Calculations on Ra2BaNiO4 [P4/nmm] with r2SCAN+U yield a magnetic moment per formula unit of 0.00 μB.
With DFT (r2SCAN), we obtain for orthorhombic Hf₂Nb₃BC₄ [Cmcm, No. 63] a magnetic moment of 0.00 μB per formula unit.
With revPBE, we obtain for MnPS3 [C2/m] (remark: it relaxed far from the starting structure; in its own antiferromagnetic order) a total magnetic moment of 0.00 μB/formula unit.
Calculations on orthorhombic NiTaO₄ [Cmmm, No. 65] with DFT (r2SCAN) yield a total magnetic moment per formula unit of 0.00 μB.